Simulation summary

Within r²SCAN+rVV10 with HSE06 band edges, interstitial Te in ZnBeTe2 (Pmn21) is found to have a transition level above valence band (0/-1) of 2.00 eV, a transition level below conduction band (0/-1) of 0.57 eV, a transition level above valence band (-1/-2) of 2.05 eV and a transition level below conduction band (-1/-2) of 0.52 eV.
Within r²SCAN with HSE06 band edges, the Mo_Al defect in AlN is found to have a transition level above valence band (0/-1) of 4.44 eV and a transition level below conduction band (0/-1) of 1.16 eV.
The Ca_Sb defect in AgCaSbTe₃ (P2₁/m) was studied in hybrid DFT (HSE06), where its transition level above valence band (0/-1) equals 0.00 eV and its transition level below conduction band (0/-1) equals 1.22 eV.
Within r²SCAN with HSE06 band edges, the V_La defect in perovskite InLaO₃ (remark: further charges may be stable) is found to have a transition level above valence band (-2/-3) of 1.65 eV and a transition level below conduction band (-2/-3) of 2.65 eV.
The V_W defect in α-WLa₂O₆ was studied in hybrid DFT (HSE06), where its transition level above valence band (-4/-6) equals 3.05 eV and its transition level below conduction band (-4/-6) equals 1.29 eV.
The Si_V defect in VInO₄-III was studied in hybrid DFT (HSE06), where its transition level above valence band (0/-1) equals 1.33 eV and its transition level below conduction band (0/-1) equals 3.38 eV.
The Ni_V defect in LaV₂O₉I (Pbcm) (Wyckoff 4c, x = 0.47, y = 0.25, z = 0) was studied in hybrid DFT (HSE06), where its transition level above valence band (0/-2) equals 2.03 eV and its transition level below conduction band (0/-2) equals 1.93 eV.
Ca vacancy in Ca2Hf7O16 (R-3) was studied in r²SCAN with HSE06 band edges, where its transition level above valence band (+2/+1) equals 0.56 eV, its transition level below conduction band (+2/+1) equals 5.42 eV, its transition level above valence band (-1/-2) equals 1.28 eV and its transition level below conduction band (-1/-2) equals 4.70 eV.